Computed values

r2SCAN meta-GGA predicts that hexagonal hafnium cobalt antimonide Hf6CoSb2 (No. 189) has a density ρ of 12.42 g/cc, a decomposition energy (negative if stable) of -57 meV/atom, a cohesive energy of the solid of 5.84 eV per atom and a DOS(EF) of 0.54 per eV per atom.
r2SCAN+rVV10 predicts that tetragonal samarium gold antimonide SmAuSb2 (No. 129) has a density ρ of 9.98 g/cc, a decomposition energy (negative if stable) of 43 meV/atom and a DOS(EF) of 0.27 per eV per atom.